First-principles data

Ba2CeZrS6 in P21/c; r2SCAN+rVV10; field gradient Vzz (Zr) 1.22 ×10²¹ V/m²; field gradient's asymmetry (Zr) 0.29; quadrupole coupling size (Zr) 5.18 MHz; highest NQR line (Zr) 1.53 MHz
RbBO2 in R-3c; r²SCAN; field gradient Vzz (Rb) -1.22 ×10²¹ V/m²; field gradient's asymmetry (Rb) 0.99; quadrupole coupling size (Rb) 3.93 MHz; highest NQR line (Rb) 2.26 MHz; field gradient Vzz (B) 2.44 ×10²¹ V/m²; field gradient's asymmetry (B) 0.77
C20H30Li2N2O12 in P-1; r2SCAN+rVV10; field gradient Vzz (Li) -0.111 ×10²¹ V/m²; field gradient's asymmetry (Li) 0.52; quadrupole coupling size (Li) 0.107 MHz; highest NQR line (Li) 0.056 MHz; field gradient Vzz (N) -8.86 ×10²¹ V/m²; field gradient's asymmetry (N) 0.38
Cs2AgAuCl6 in Fm-3m; r2SCAN+rVV10; field gradient Vzz (Cs) 0.00 ×10²¹ V/m²; field gradient Vzz (Ag) 0.00 ×10²¹ V/m²; field gradient Vzz (Au) 0.00 ×10²¹ V/m²; field gradient Vzz (Cl) 23.0 ×10²¹ V/m²; field gradient's asymmetry (Cl) 0.00; quadrupole coupling size (Cl) 45.5 MHz
CaAg2O4 in Pbcm; r²SCAN; field gradient Vzz (Ag) -4.89 ×10²¹ V/m²; field gradient's asymmetry (Ag) 0.77; field gradient Vzz (Ca) -2.78 ×10²¹ V/m²; field gradient's asymmetry (Ca) 0.67; quadrupole coupling size (Ca) 2.74 MHz; highest NQR line (Ca) 0.560 MHz
Cs2Ga2TeS3 in Cm; r2SCAN+rVV10; field gradient Vzz (Cs) 5.11 ×10²¹ V/m²; field gradient's asymmetry (Cs) 0.39; quadrupole coupling size (Cs) 0.424 MHz; highest NQR line (Cs) 0.089 MHz; field gradient Vzz (Te) -34.9 ×10²¹ V/m²; field gradient's asymmetry (Te) 0.28
SrSeBr in Cmce; r2SCAN+rVV10; field gradient Vzz (Br) 3.12 ×10²¹ V/m²; field gradient's asymmetry (Br) 0.57; quadrupole coupling size (Br) 23.3 MHz; highest NQR line (Br) 12.3 MHz
LaRh(BO3)2 in R-3; r²SCAN; field gradient Vzz (La) -13.8 ×10²¹ V/m²; field gradient's asymmetry (La) 0.00; quadrupole coupling size (La) 68.9 MHz; highest NQR line (La) 14.8 MHz; field gradient Vzz (Rh) 0.179 ×10²¹ V/m²; field gradient's asymmetry (Rh) 0.00
CuIn5Se8 in P-42m; r2SCAN+rVV10; field gradient Vzz (Cu) -0.90 ×10²¹ V/m²; field gradient's asymmetry (Cu) 0.00; quadrupole coupling size (Cu) 4.81 MHz; highest NQR line (Cu) 2.41 MHz
Ba3Lu2O7 in I4/mmm; r²SCAN; field gradient Vzz (Lu) 8.72 ×10²¹ V/m²; field gradient's asymmetry (Lu) 0.00; quadrupole coupling size (Lu) 736 MHz; highest NQR line (Lu) 158 MHz
Sc3MnB7 in Cmcm; r²SCAN; field gradient Vzz (Mn) 4.76 ×10²¹ V/m²; field gradient's asymmetry (Mn) 0.07; quadrupole coupling size (Mn) 38.0 MHz; highest NQR line (Mn) 11.4 MHz
MnB2 in Pmmn; r²SCAN; field gradient Vzz (Mn) -4.49 ×10²¹ V/m²; field gradient's asymmetry (Mn) 0.11; quadrupole coupling size (Mn) 35.8 MHz; highest NQR line (Mn) 10.7 MHz; field gradient Vzz (B) -0.60 ×10²¹ V/m²; field gradient's asymmetry (B) 0.18
Ce2RhIn8 in P4/mmm; r²SCAN; field gradient Vzz (Rh) -1.59 ×10²¹ V/m²; field gradient's asymmetry (Rh) 0.00
Hf3Co2IrGa3 in P-62m; r²SCAN; field gradient Vzz (Co) 8.44 ×10²¹ V/m²; field gradient's asymmetry (Co) 0.00
NH4W(N2H5)S4 in Pnma; r2SCAN+rVV10; field gradient Vzz (W) -3.23 ×10²¹ V/m²; field gradient's asymmetry (W) 0.04
SrMg2PtAu in I4mm; r²SCAN; field gradient Vzz (Sr) 4.73 ×10²¹ V/m²; field gradient's asymmetry (Sr) 0.00; quadrupole coupling size (Sr) 34.9 MHz; highest NQR line (Sr) 5.81 MHz; field gradient Vzz (Mg) -0.89 ×10²¹ V/m²; field gradient's asymmetry (Mg) 0.07
C26H32N2O8 in P-1; r2SCAN+rVV10; field gradient Vzz (N) -8.28 ×10²¹ V/m²; field gradient's asymmetry (N) 0.30; quadrupole coupling size (N) 4.09 MHz; highest NQR line (N) 3.37 MHz
CuMoTeO6 in P-42_1m; r2SCAN+U+rVV10; field gradient Vzz (Cu) -25.5 ×10²¹ V/m²; field gradient's asymmetry (Cu) 0.00; quadrupole coupling size (Cu) 136 MHz; highest NQR line (Cu) 67.9 MHz; field gradient Vzz (Mo) -7.71 ×10²¹ V/m²; field gradient's asymmetry (Mo) 0.97
Pt5SnSi in P4/mmm; r²SCAN; field gradient Vzz (Sn) 3.23 ×10²¹ V/m²; field gradient's asymmetry (Sn) 0.00; field gradient's asymmetry (Si) 0.00
BaSrMgAsP in Cmc21; r2SCAN+rVV10; field gradient Vzz (As) 8.93 ×10²¹ V/m²; field gradient's asymmetry (As) 0.79; quadrupole coupling size (As) 67.1 MHz; highest NQR line (As) 36.9 MHz; field gradient Vzz (P) -2.20 ×10²¹ V/m²; field gradient's asymmetry (P) 0.56
CsRbAgCl3 in P2_1/m; r2SCAN+rVV10; field gradient Vzz (Cs) -4.29 ×10²¹ V/m²; field gradient's asymmetry (Cs) 0.96; quadrupole coupling size (Cs) 0.356 MHz; highest NQR line (Cs) 0.069 MHz; field gradient Vzz (Rb) -1.70 ×10²¹ V/m²; field gradient's asymmetry (Rb) 0.22
Sc3Ni20B6 in Fm-3m; r²SCAN; field gradient Vzz (B) 0.09 ×10²¹ V/m²; field gradient's asymmetry (B) 0.00; quadrupole coupling size (B) 0.085 MHz; highest NQR line (B) 0.042 MHz
TlHgAlF6 in Imma; r²SCAN; field gradient Vzz (Tl) 3.20 ×10²¹ V/m²; field gradient Vzz (Al) 2.09 ×10²¹ V/m²; field gradient's asymmetry (Al) 0.04; quadrupole coupling size (Al) 7.41 MHz; highest NQR line (Al) 2.22 MHz
BaNi4P2 in R-3m; r²SCAN; field gradient Vzz (Ba) -15.9 ×10²¹ V/m²; field gradient's asymmetry (Ba) 0.00; quadrupole coupling size (Ba) 90.6 MHz; highest NQR line (Ba) 45.3 MHz; field gradient Vzz (P) -2.40 ×10²¹ V/m²; field gradient's asymmetry (P) 0.00